DFT results

EuGe2-type CaSi2
functional: r²SCAN
ρph(300 K) along the best-conducting direction (r2SCAN, SOC-corrected where applicable): 20.42 micro-ohm cm

MAX-phase V2GeC
functional: r²SCAN
ρph(300 K) along the best-conducting direction (r2SCAN, SOC-corrected where applicable): 28.09 micro-ohm cm

V3AlC2 in P63/mmc
functional: r²SCAN
ρph(300 K) along the best-conducting direction (r2SCAN, SOC-corrected where applicable): 18.10 micro-ohm cm

LaCuGaGe in Cmcm
functional: r²SCAN
ρph(300 K) along the best-conducting direction (r2SCAN, SOC-corrected where applicable): 25.00 micro-ohm cm

Ca2LaSi4 in Immm
functional: r²SCAN
ρph(300 K) along the best-conducting direction (r2SCAN, SOC-corrected where applicable): 23.77 micro-ohm cm